Calculated properties

Compound, Space group, Theory, Néel temperature [K], Mean-field estimate of the ordering temperature [K], Weiss temperature θ_W [K], Width of the magnon spectrum [meV], Fastest spin-wave speed [km s⁻¹], Slowest spin-wave velocity v_sw [km s⁻¹]
triclinic Ti9O17, P-1, r2SCAN+U, 15, 35, -21, 21, 7.6, 3.6